Computed values

HSE06 gives MgZn$_{2}$Te$_{3}$ (space group Cc) a cell volume of 733.2 Å³ and a number of atoms in the cell of 24.

r2SCAN gives SrSi2O5 (space group Cmce) a cell volume of 656.0 Å³ and a number of atoms in the cell of 64.